Simulation summary

Q: What does r2SCAN give for BaCa2Zn4 [Immm, orthorhombic]?
A: The free-carrier plasma energy without interband screening is 4.26 eV, the minimum unscreened plasma energy over polarizations is 3.67 eV, the lowest plasmon frequency is 9.80 eV, the −ε′/ε″ (633 nm) is 1.3, the solar absorptance at zero transmittance is 29 % and the daylight transmission at 10 nm thickness is 44 %.

Q: What does r2SCAN with HSE06 band edges give for HfRu on InAs(001) (remark: this method failed its lab check)?
A: The Schottky barrier height for electrons is -0.42 eV and the Schottky barrier height for holes is 0.67 eV.

Task: estimate the HSE06 result for the Zn-Be pair (Zn_Ga–Be_Ga) in GaN (remark: the host may rearrange around Be_Ga–Zn_Ga(+1)).
Answer: (−/+) defect level above the top of the valence band 0.50 eV and (−/+) defect level below the bottom of the conduction band 2.70 eV

Q: What does r2SCAN give for PSeY2 [Pmmn, orthorhombic]?
A: The P-site Vzz is 1.42 ×10²¹ V/m², the EFG asymmetry parameter η at the P site is 0.30, the Se-site Vzz is -1.81 ×10²¹ V/m² and the EFG asymmetry parameter η at the Se site is 0.27.

Task: estimate the r2SCAN result for Zr6CrRu5 [Immm].
Answer: minimum Zr–Ru interatomic distance 2.82 Å and minimum Zr–Cr interatomic distance 2.84 Å

Task: estimate the r2SCAN+rVV10 result for amorphous 41.4GeO2·31HfO2·14.9Ta2O5·12.6SiO2 (remark: a learned potential made the glass).
Answer: mass per unit volume 5.992 g/cc, elastic modulus 81.933 GPa, average cation coordination 5.042, mean bond length 1.912 Å and energy of formation from the elements -2.724 eV per atom

Q: What does SevenNet-l3i5 (machine-learned potential) give for LaZrBiO6 [P312]?
A: The lowest optical phonon frequency at Γ (imaginary shown as negative) is 81.04 cm^-1.

Q: What does PBEsol give for Al2AsIn2PSb2 [Cm, monoclinic]?
A: The V/N is 27.7 Å³ per atom.

Task: estimate the r2SCAN result for Cu2AgAu6 [C2/m].
Answer: elastic stiffness C46 0.7 GPa

Q: What does r2SCAN give for S3TaTl [Pnma, orthorhombic]?
A: The mean atoms-in-molecules (AIM) basin volume for Tl is 27.1 Å³, the mean atoms-in-molecules (AIM) basin volume for Ta is 12.2 Å³ and the mean atoms-in-molecules (AIM) basin volume for S is 26.5 Å³.

Task: estimate the DD-RSH-CAM result for a Mn substitutional on In in InNa3Se6Tm2 [C2/m, monoclinic] (remark: 4f levels left out).
Answer: (0/+) defect level above the top of the valence band 0.23 eV, (0/+) defect level below the bottom of the conduction band 2.44 eV, (−/0) defect level above the top of the valence band 0.54 eV and (−/0) defect level below the bottom of the conduction band 2.14 eV

Q: What does r2SCAN+rVV10 give for the (210) ordered Mg0.25Cd0.75Te surface [P-43m, cubic] (outermost layer half a plane of Cd, subsurface half a plane of Te, Mg (out of MgCd) and 2 Te, from the bulk band edges)?
A: The surface electron affinity χ is 3.82 eV.